First-principles data

Calculations on GaZnY in #187 with PET-OMAD-S (machine-learned potential) yield a bulk modulus of 73 GPa. Calculations on ZnRh4La2Ge3 in #115 with r2SCAN yield a bulk modulus of 137 GPa. Calculations on FeSrTeO6 in #163 with r²SCAN+U yield a bulk modulus of 99 GPa. Calculations on Co2Ti4ScY in #6 (1 + 1 superlattice) with MACE-MPA-0 (machine-learned potential) yield a bulk modulus of 82 GPa. With r2SCAN, we obtain for In2Ba8Si in #12 a bulk modulus of 16 GPa. Calculations on Al2MgBa2As4 in #12 with r2SCAN yield a bulk modulus of 49 GPa. With PET-OMat-S (machine-learned potential), we obtain for In4BP5 in #160 a bulk modulus of 65 GPa. Calculations on GaIr5Ta4 in #10 with r2SCAN yield a bulk modulus of 277 GPa.